DFT results

Calculations on BaGa₄Sb₂O₁₂ [I4/m, tetragonal] with r²SCAN yield a mean vibrational wavenumber of the Ba sublattice of 77 cm⁻¹, a mean vibrational wavenumber of the Ga sublattice of 239 cm⁻¹, a mean vibrational wavenumber of the Sb sublattice of 246 cm⁻¹ and a mean vibrational wavenumber of the O sublattice of 476 cm⁻¹.